Computed values

Crystal  Space group  Theory  Result
Mn4GaC2As  P-6m2  SCAN  unit cell volume (Z = 1) 89.60 Å³; volume per atom 11.20 Å³
LiTaPt2  P4/mmm  DFT (PBEsol)  unit cell volume (Z = 1) 56.91 Å³
Al5InAs6  P-31m  DFT (PBEsol)  unit cell volume 226.6 Å³; number of atoms in the cell 12
La3P2O  Immm  hybrid DFT (HSE06)  unit cell volume 286.5 Å³; number of formula units Z 2; volume per atom 23.87 Å³